C₂₄H₃₀N₈NiO₁₂ (space group P1̄)
functional: r2SCAN+rVV10
site moments (Ni): 1.40 μB

patrónite (VS₄)
functional: r2SCAN+rVV10
elastic constant (C46): -3.3 GPa

TiCuAl (space group I4mm)
functional: MS-PBEl
density of states within about 0.4 eV of the Fermi level: 0.664 states/eV per atom

Ca₃PtAl₃Si₂ (space group P6̄2m)
functional: r2SCAN
quadrupole coupling size (Al): 6.44 MHz
highest NQR line (Al): 1.85 MHz
field gradient Vzz (Si): -5.03 ×10²¹ V/m²
field gradient's asymmetry (Si): 0.00